Computed values

| Formula | Symmetry | Method | Remark | Result |
|---|---|---|---|---|
| defect chalcopyrite CdIn2Se4 | I-4 | GGA-PBE | - | unit cell volume 419.6 Å³; number of atoms in the cell 14 |
| zirconium mononitride | P63/mmc, No. 194 | SCAN | - | unit-cell volume 48.12 Å³; number of formula units Z 2 |
| aragonite-type lanthanum borate | - | r2SCAN+rVV10 | - | unit-cell volume (Z = 4) 244.8 Å³ |
| Bi4La3Li3 | I-43d, No. 220 | GGA-PBEsol | - | volume of the conventional unit cell (40 atoms) 1027 Å³; volume per atom 25.67 Å³ |
| GeHfO8Ti2 | Cmmm, No. 65 | MACE-MPA-0 (machine-learned potential) | - | cell volume 262.1 Å³; number of formula units Z 2; volume per atom 10.92 Å³ |
| PtSeTe | P3m1 | PET-OMat-S (machine-learned potential) | - | unit cell volume 70.68 Å³; number of atoms in the cell 3 |
| Al2InO6Sc | P-3m1, No. 164 | LAK | - | unit cell volume (10 atoms) 108.1 Å³; volume per atom 10.81 Å³ |
| CdGaNaO4Zn | I-4, No. 82 | GGA-PBEsol | - | conventional cell volume (16 atoms) 213.7 Å³ |
| BiKLi2 | Pmmn, No. 59 | MACE-MPA-0+D3(BJ) (machine-learned potential) | - | unit cell volume 218.8 Å³; number of formula units Z 2 |
| Mo2Ag2CoAl3 | P4mm | HISS | doubtful | unit cell volume 123.9 Å³; number of atoms in the cell 8 |
| lutetium gallium garnet | Ia-3d, No. 230 | r²SCAN | - | volume of the conventional unit cell 1803 Å³; number of formula units Z 8 |
| AgAuMgY | F-43m, No. 216 | HSE | - | cell volume (Z = 4) 335.2 Å³ |
| Ca2Nb2SnGe | Cmcm | GGA-PBEsol | - | volume of the conventional unit cell 545.7 Å³; number of formula units Z 4 |
| AlInN2 | Cm, No. 8 | PET-OMat-S (machine-learned potential) | - | conventional cell volume 210.3 Å³; number of formula units Z 4 |
| Cu4GaGd | F-43m, No. 216 | GGA-PBEsol | - | conventional cell volume 348.1 Å³; number of atoms in the cell 24; volume per atom 14.50 Å³ |
| Cu3F12Mn2Zn | Cmmm, No. 65 | PBE+U | - | unit cell volume (36 atoms) 455.0 Å³ |
| BeHg4Te5 | I-4, No. 82 | r2SCANh | - | unit cell volume (Z = 2) 640.9 Å³; volume per atom 32.04 Å³ |
| aluminum nitride | Fm-3m, No. 225 | LAK | - | unit cell volume (8 atoms) 65.90 Å³ |
| Ag2Sr3 | R-3, No. 148 | r2SCAN+rVV10 | - | volume of the conventional unit cell (hexagonal axes) 1571 Å³; number of formula units Z 9 |
| B2V2Zn | Cmmm, No. 65 | r²SCAN | - | unit cell volume (Z = 2) 99.90 Å³; volume per atom 9.990 Å³ |
| Bi3SbS6 | P21/m | r2SCAN+rVV10 | - | cell volume 506.8 Å³; number of atoms in the cell 20; volume per atom 25.34 Å³ |
| MnNb5Ni2Ta4 | C2/m, No. 12 | PET-OMat-S (machine-learned potential) | - | unit cell volume 401.8 Å³; number of atoms in the cell 24; volume per atom 16.74 Å³ |
| LaSc3 | P-6m2 | r2SCAN+SOC | - | cell volume V 110.8 Å³; number of formula units Z 1; volume per atom 27.70 Å³ |
| CdSnAs | P63mc | r2SCAN+rVV10 | - | cell volume (12 atoms) 347.5 Å³; volume per atom 28.96 Å³ |
| AlIn2N3 | Cmc21, No. 36 | PET-OMAD-S+D3(BJ) (machine-learned potential) | - | unit-cell volume 319.9 Å³; number of formula units Z 4; volume per atom 13.33 Å³ |
| HgMnNi6 | P4/mmm, No. 123 | r²SCAN | - | unit cell volume (8 atoms) 96.49 Å³ |
| GaInLa2O6 | R3, No. 146 | GGA-PBEsol | - | unit-cell volume (hexagonal axes, 30 atoms) 417.1 Å³; volume per atom 13.90 Å³ |
| La2O7SrW | P21/c, No. 14 | r²SCAN | - | cell volume V (Z = 4) 626.6 Å³ |
| Ag3Cs2KP2 | R-3m, No. 166 | r2SCAN+rVV10 | - | volume of the unit cell (hexagonal axes) 718.3 Å³; number of atoms in the cell 24 |
| CdHgTe2 | R3m, No. 160 | DFT-LDA | - | cell volume (hexagonal axes) 810.2 Å³; number of formula units Z 6 |
| silver thioarsenate | Pmn21, No. 31 | PET-MAD-S 1.6 (machine-learned potential) | - | volume of the unit cell 356.7 Å³; number of formula units Z 2; volume per atom 22.30 Å³ |
| diphosphorus triselenide | Pnma, No. 62 | PBE+D3(BJ) | - | volume of the unit cell (Z = 4) 434.5 Å³ |